crystal; symmetry; system; theory; result
Cu3SbS4; Pmn2_1; Br_S (site 2 of 3), 1 out of 16; DFT-r2SCAN; density of electronic states g(E) within roughly 0.4 eV on either side of the Fermi level 0.340 states/eV per atom
Ba2MgPd4Sb3; P-4m2; C_i⁰, supercell size: 30 atoms; optB88-vdW; density of electronic states g(E) within roughly 0.4 eV on either side of the Fermi level 0.406 states/eV per atom
ε-TiO; -; -; DFT (LDA); density of electronic states g(E) within roughly 0.4 eV on either side of the Fermi level 0.317 states/eV per atom
Mg2Hf2Pt3; Cm; -; AM05; density of electronic states g(E) within roughly 0.4 eV on either side of the Fermi level 0.408 states/eV per atom
HfWSi; Pnma; Li_W, 1 out of 8; DFT-r2SCAN; density of electronic states g(E) within roughly 0.4 eV on either side of the Fermi level 0.344 states/eV per atom
Ba2AgAuIn; Pmmm; -; TPSS; density of electronic states g(E) within roughly 0.4 eV on either side of the Fermi level 0.620 states/eV per atom
Sc4BiS3; Pmmm; -; OFR2; density of electronic states g(E) within roughly 0.4 eV on either side of the Fermi level 0.534 states/eV per atom
Pd2CuSn; P4/mmm; In substituting for Sn, 1 in 8; r2SCAN+SOC; density of electronic states g(E) within roughly 0.4 eV on either side of the Fermi level 0.425 states/eV per atom
LaPt4CuGa2; C2/m; -; DFT-PBEsol; density of electronic states g(E) within roughly 0.4 eV on either side of the Fermi level 0.424 states/eV per atom
B2 CoAl; Pm-3m; Cu_Co, 1 out of 16; HSE03; density of electronic states g(E) within roughly 0.4 eV on either side of the Fermi level 0.274 states/eV per atom
NpSi2; C2/c; -; DFT-PBEsol; density of electronic states g(E) within roughly 0.4 eV on either side of the Fermi level 1.822 states/eV per atom
BaCaN4; C2; -; DFT-HSE06; "density of electronic states g(E) within roughly 0.4 eV on either side of the Fermi level 0.368 states/eV per atom; maximum phonon frequency at Γ (simulation cell) 1677 cm-1"
Pd4Fe3Pt5Co4Ni4; I4mm; -; DFT-r2SCAN; "density of electronic states g(E) within roughly 0.4 eV on either side of the Fermi level 0.926 states/eV per atom; spin polarization P close to the Fermi level -53.94 %; largest single-site spin moment (m_max) 3.158 μB"
IrGe; Pnma; -; DFT-r2SCAN; "density of electronic states g(E) within roughly 0.4 eV on either side of the Fermi level 0.486 states/eV per atom; G_VRH 69.63 GPa; VRH Young's modulus 185.5 GPa; polycrystalline Poisson's ratio ν (Hill average) 0.332; isotropic aggregate V_P 4.440 km/s; aggregate shear-wave velocity V_S 2.226 km/s"
La2Pt3AuSi4; P-4m2; neutral La interstitial, 30-atom cell; DFT-r2SCAN; density of electronic states g(E) within roughly 0.4 eV on either side of the Fermi level 0.338 states/eV per atom
Nb; Im-3m; -; DFT-HSE06; density of electronic states g(E) within roughly 0.4 eV on either side of the Fermi level 1.212 states/eV per atom
Zr2PdSi2; Immm; neutral Pd vacancy, 35-atom cell; HSEsol; density of electronic states g(E) within roughly 0.4 eV on either side of the Fermi level 0.488 states/eV per atom
B2 PdCu; Pm-3m; Si substituting for Cu, 12.5% Si; r2SCAN-L; density of electronic states g(E) within roughly 0.4 eV on either side of the Fermi level 0.304 states/eV per atom
Zr5Se5O3; Cm; -; MVS; density of electronic states g(E) within roughly 0.4 eV on either side of the Fermi level 0.301 states/eV per atom
W2B; I4/mcm; Ga_B, 1 out of 8; DFT-HSE06; density of electronic states g(E) within roughly 0.4 eV on either side of the Fermi level 0.415 states/eV per atom
HfZrTaSi6; P2; V_Zr⁰, supercell size: 36 atoms; DFT-HSE06; density of electronic states g(E) within roughly 0.4 eV on either side of the Fermi level 0.265 states/eV per atom
GaVSe4; P-1; -; DFT (LDA); "density of electronic states g(E) within roughly 0.4 eV on either side of the Fermi level 0.481 states/eV per atom; largest single-site spin moment (m_max) 0.001 μB"
Sr2Pt6BC; P4mm; 1 + 1 superlattice; revTPSS; density of electronic states g(E) within roughly 0.4 eV on either side of the Fermi level 0.282 states/eV per atom
VMn3Te8; R-3m; -; rev-vdW-DF2; "density of electronic states g(E) within roughly 0.4 eV on either side of the Fermi level 0.632 states/eV per atom; spin polarization P close to the Fermi level 11.70 %; largest single-site spin moment (m_max) 2.986 μB"
ZnNiO2; R3m; spins 90° spiral; DFT-PBEsol; "density of electronic states g(E) within roughly 0.4 eV on either side of the Fermi level 0.718 states/eV per atom; largest single-site spin moment (m_max) 1.244 μB"
In5N2PAs2; Imm2; V_In⁰ (next to 2 As and 2 P), supercell size: 30 atoms; vdW-DF2; density of electronic states g(E) within roughly 0.4 eV on either side of the Fermi level 0.295 states/eV per atom
Mg3Ir2RhSn3; P-62m; Rh_i⁰, supercell size: 27 atoms; DFT-PBEsol; density of electronic states g(E) within roughly 0.4 eV on either side of the Fermi level 0.468 states/eV per atom
FeNiZn2; P4mm; -; BEEF-vdW; "density of electronic states g(E) within roughly 0.4 eV on either side of the Fermi level 0.539 states/eV per atom; spin polarization P close to the Fermi level -21.12 %; largest single-site spin moment (m_max) 2.398 μB"
Nb6Pt3CuNi2; C2/m; at 10 GPa; DFT-HSE06; density of electronic states g(E) within roughly 0.4 eV on either side of the Fermi level 0.465 states/eV per atom
ZrNbN2; P6_3mc; Zr_Nb⁰, supercell size: 32 atoms; WC; density of electronic states g(E) within roughly 0.4 eV on either side of the Fermi level 0.368 states/eV per atom
La2RhNiB2N2; P-4m2; -; DFT-PBEsol; "density of electronic states g(E) within roughly 0.4 eV on either side of the Fermi level 0.300 states/eV per atom; G_VRH 77.49 GPa; VRH Young's modulus 202.7 GPa; elastic stiffness constant C11 252.4 GPa; elastic stiffness constant C12 137.6 GPa; elastic stiffness constant C13 128.7 GPa"
LiLaGe2; Pnma; V_Ge⁰ (4-fold site), supercell size: 32 atoms; DFT-HSE06; density of electronic states g(E) within roughly 0.4 eV on either side of the Fermi level 0.237 states/eV per atom